Computed values

BaNi2Ir in R-3m was studied in DFT (r2SCAN), where its shear modulus equals 34.3 GPa, its Young's modulus equals 91.9 GPa, its Poisson's coefficient ν equals 0.34, its D_calc equals 8.95 g cm⁻³, its bulk modulus equals 86.9 GPa and its universal anisotropy index A^U equals 8.9.
Within r²SCAN+rVV10, CrGe8As7Te20 in #8 is found to have a shear modulus of 22 GPa and a Young's modulus of 55 GPa.
monocalcium aluminate-II was studied in DFT (r2SCAN), where its shear modulus equals 49 GPa and its Young's modulus equals 124 GPa.
Within DFT (r2SCAN), Ti6Cr7 in #166 is found to have a shear modulus of 37.8 GPa, a Young's modulus of 104 GPa, a Poisson's coefficient ν of 0.38, a D_calc of 6.01 g cm⁻³, a bulk modulus of 144 GPa and a universal anisotropy index A^U of 1.2.
NaSr3RhO6 in #167 was studied in DFT (r2SCAN), where its shear modulus equals 52.4 GPa, its Young's modulus equals 134 GPa, its Poisson's coefficient ν equals 0.28, its D_calc equals 5.26 g cm⁻³, its bulk modulus equals 103 GPa and its universal anisotropy index A^U equals 0.10.
Gd2Mn3Sb4S12 in #2 was studied in DFT (r2SCAN), where its shear modulus equals 26.2 GPa, its Young's modulus equals 65.6 GPa, its Poisson's coefficient ν equals 0.25, its D_calc equals 4.87 g cm⁻³, its bulk modulus equals 42.8 GPa and its universal anisotropy index A^U equals 0.40.
LaPt2Sb2 in #11 was studied in DFT (r2SCAN), where its shear modulus equals 30.5 GPa, its Young's modulus equals 84.1 GPa, its Poisson's coefficient ν equals 0.38, its D_calc equals 11.1 g cm⁻³, its bulk modulus equals 115 GPa and its universal anisotropy index A^U equals 0.27.
PrAsO4 (praseodymium arsenate) in #88 was studied in DFT (r2SCAN), where its shear modulus equals 61.1 GPa, its Young's modulus equals 161 GPa, its Poisson's coefficient ν equals 0.32, its D_calc equals 5.97 g cm⁻³, its bulk modulus equals 145 GPa and its universal anisotropy index A^U equals 0.56.
BaPtSn3 in #107 was studied in DFT (r2SCAN), where its shear modulus equals 31.4 GPa, its Young's modulus equals 81.6 GPa, its Poisson's coefficient ν equals 0.30, its D_calc equals 8.42 g cm⁻³, its bulk modulus equals 68.3 GPa and its universal anisotropy index A^U equals 0.01.
MgZn2F6 in #136 was studied in DFT-PBEsol, where its shear modulus equals 40 GPa and its Young's modulus equals 107 GPa.
Co7Sb2O12 in C2 was studied in r²SCAN+U, where its shear modulus equals 58.2 GPa, its Young's modulus equals 155 GPa, its Poisson's coefficient ν equals 0.34, its D_calc equals 5.89 g cm⁻³, its bulk modulus equals 158 GPa and its universal anisotropy index A^U equals 0.62.
Within DFT (r2SCAN), Pd2Au7 in #162 is found to have a shear modulus of 29.0 GPa, a Young's modulus of 82.2 GPa, a Poisson's coefficient ν of 0.42, a D_calc of 17.4 g cm⁻³, a bulk modulus of 161 GPa and a universal anisotropy index A^U of 0.98.
Sr8Ni in #225 was studied in DFT (r2SCAN), where its shear modulus equals 7.1 GPa, its Young's modulus equals 17.9 GPa, its Poisson's coefficient ν equals 0.27, its D_calc equals 2.80 g cm⁻³, its bulk modulus equals 13.0 GPa and its universal anisotropy index A^U equals 1.9.
MgCo2RuC in P4/mmm was studied in DFT (r2SCAN), where its shear modulus equals 78.5 GPa, its Young's modulus equals 206 GPa, its Poisson's coefficient ν equals 0.31, its D_calc equals 7.27 g cm⁻³, its bulk modulus equals 179 GPa and its universal anisotropy index A^U equals 1.5.
Within DFT (r2SCAN), VCrAl in #107 is found to have a shear modulus of 103 GPa and a Young's modulus of 241 GPa.
Within DFT (r2SCAN), β-NdIr2Si2 is found to have a shear modulus of 73 GPa and a Young's modulus of 194 GPa.
Zr4GaN2 in #63 was studied in DFT (r2SCAN), where its shear modulus equals 99.9 GPa, its Young's modulus equals 252 GPa, its Poisson's coefficient ν equals 0.26, its D_calc equals 7.01 g cm⁻³, its bulk modulus equals 176 GPa and its universal anisotropy index A^U equals 0.27.
Ca3LaNi2Co2N4 in #81 was studied in DFT (r2SCAN), where its shear modulus equals 50 GPa and its Young's modulus equals 131 GPa.
Sr2Zn5Al3 in P-4m2 was studied in DFT (r2SCAN), where its shear modulus equals 29.2 GPa, its Young's modulus equals 74.8 GPa, its Poisson's coefficient ν equals 0.28, its D_calc equals 4.67 g cm⁻³, its bulk modulus equals 56.8 GPa and its universal anisotropy index A^U equals 0.47.
Within DFT (r2SCAN), Li2RuNbO6 in #146 is found to have a shear modulus of 90 GPa and a Young's modulus of 221 GPa.
Within DFT (r2SCAN), Pd13Te2 in #12 is found to have a shear modulus of 28 GPa and a Young's modulus of 80 GPa.
Within DFT (r2SCAN), Zr6RuIn in #148 is found to have a shear modulus of 49.5 GPa, a Young's modulus of 127 GPa, a Poisson's coefficient ν of 0.28, a D_calc of 7.33 g cm⁻³, a bulk modulus of 96.8 GPa and a universal anisotropy index A^U of 0.17.
Li2ZnGeSe2S2 in #7 was studied in r²SCAN+rVV10, where its shear modulus equals 20 GPa and its Young's modulus equals 51 GPa.
Within r²SCAN+rVV10, Sb2SiTe4 in R3m is found to have a shear modulus of 23 GPa and a Young's modulus of 55 GPa.